According to r²SCAN, a random mixed crystal of Ca3.75Sr1.25Si3 (space group I4/mcm, tetragonal) has a cell volume per atom of 28 Å3/atom.
According to r²SCAN, Ba2Pt6GaSb (space group C2/m) has a bare plasma frequency ω_pl of 3.29 eV, an rms electron group velocity at E_F of 5.64 ×10⁵ m/s, an electrical resistivity times electron MFP of 27.1 ×10⁻¹⁶ Ω m², an ω_p,min of 2.10 eV, a max. plasma freq. of 3.89 eV and a resistivity–mean free path product along the best axis of 20.1 ×10⁻¹⁶ Ω m².
According to r²SCAN, Ga2AgNi2 (space group P4/mbm, tetragonal) has an optical absorption per unit volume of a small spherical particle in water between 400 and 700 nm of 16 μm²/μm³ and an optical absorption per unit volume of a small spherical particle in water between 700 and 1350 nm of 7.3 μm²/μm³.
At the r²SCAN level, PdNi3Zr3As4 (space group Pm, monoclinic) shows a calculated band gap of 0.0 eV.